DFT results

1. Rb2Pa(PO4)2 (space group P-3): r²SCAN unit cell volume 242.3 Å³, number of formula units Z 1
2. Ba3GeTe4 (space group Pm-3m): MACE-MPA-0 (machine-learned potential) unit cell volume (Z = 1) 325.5 Å³, volume per atom 40.69 Å³
3. MgZn2O3 (space group I-4m2): GGA-PBEsol unit cell volume (12 atoms) 141.6 Å³
4. K2PtS2 (space group Cmc21): SevenNet-0 (machine-learned potential) unit cell volume (20 atoms) 508.0 Å³, volume per atom 25.40 Å³